At the r2SCAN+rVV10 level, CdSnSbAs (R3m) shows a g(EF) of 0.018 per eV per atom.